{"compound": "tau-Ni21Sc2B6", "method": "PBEsol+DMFT at 600 K with a fixed double counting", "magnetic ions' share of the states at the poorer edge of the gap by DMFT, taken as 0 if there is no gap or a wide band sets it [%]": 0.00, "electronic heat capacity coefficient by DMFT [mJ/(mol K²)]": 59.2}
{"compound": "AgCo2", "space_group": "P-3m1", "method": "PBEsol+DMFT", "electronic heat capacity coefficient γ [mJ/(mol K²)]": 47.58}
{"compound": "SnPd2SrAs", "space_group": "P4/nmm", "method": "r2SCAN meta-GGA", "energy above hull [meV/atom]": 70, "cohesive energy [eV/atom]": 4.01, "states at Fermi level [per eV per atom]": 0.47, "unenhanced Sommerfeld coefficient [mJ/(mol K²)]": 5.55, "density [g/cm³]": 7.49, "formation energy with spin-orbit coupling [eV/atom]": -0.777}
{"compound": "Sn3InSe4", "space_group": "P4/mmm", "method": "r²SCAN+rVV10", "energy above hull [meV/atom]": 65, "cohesive energy [eV/atom]": 3.44, "states at Fermi level [per eV per atom]": 0.17, "unenhanced Sommerfeld coefficient [mJ/(mol K²)]": 3.12, "density [g/cm³]": 6.20, "formation energy with spin-orbit coupling [eV/atom]": -0.448}
{"compound": "Cr3PtN", "space_group": "P-4m2", "method": "r2SCAN meta-GGA", "energy above hull [meV/atom]": 18, "cohesive energy [eV/atom]": 4.70, "states at Fermi level [per eV per atom]": 0.74, "unenhanced Sommerfeld coefficient [mJ/(mol K²)]": 8.70, "density [g/cm³]": 9.80, "formation energy with spin-orbit coupling [eV/atom]": -0.512}
{"compound": "AlPtScSi", "space_group": "C2/m", "method": "r2SCAN meta-GGA", "energy above hull [meV/atom]": 71, "cohesive energy [eV/atom]": 5.49, "states at Fermi level [per eV per atom]": 0.27, "unenhanced Sommerfeld coefficient [mJ/(mol K²)]": 2.52, "density [g/cm³]": 7.49, "formation energy with spin-orbit coupling [eV/atom]": -0.993}
{"compound": "CdBeSi2As4", "space_group": "I-4", "method": "r²SCAN, harmonic, at constant volume", "harmonic heat capacity at 298 K by r2SCAN [J/(mol K)]": 174.4}
{"compound": "VMg4O5", "space_group": "R-3m", "method": "harmonic phonons (r²SCAN+U, with PBEsol+U's Born charges)", "harmonic heat capacity at 298 K by r2SCAN+U [J/(mol K)]": 185}